Computed values

r²SCAN run on NbMo2O8 (space group P-3m1, trigonal) (remark: the magnetic order is undecided) finished: max. atomic moment = 0.14 μB, saturation magnetisation μ_0M_s = 0.04 T, magnitude of the spin polarisation of the Fermi-level density of states = 30 %
r2SCAN+rVV10 run on Ag2Cu2O(SeO4) (space group P4/mbm, tetragonal) finished: max. atomic moment = 0.43 μB, saturation magnetisation μ_0M_s = 0.00 T, magnitude of the spin polarisation of the Fermi-level density of states = 0.00 %, energy advantage of parallel spin alignment over the best alternative arrangement = -14 meV per magnetic atom
HSE06 run on Mg16Co3O19 (space group R-3) finished: max. atomic moment = 2.62 μB, saturation magnetisation μ_0M_s = 0.00 T, energy advantage of parallel spin alignment over the best alternative arrangement = -7 meV per magnetic atom
r²SCAN run on CsMnSe2 (space group I-4m2) finished: max. atomic moment = 3.95 μB, saturation magnetisation μ_0M_s = 0.38 T, magnitude of the spin polarisation of the Fermi-level density of states = 100 %, energy advantage of parallel spin alignment over the best alternative arrangement = 14 meV per magnetic atom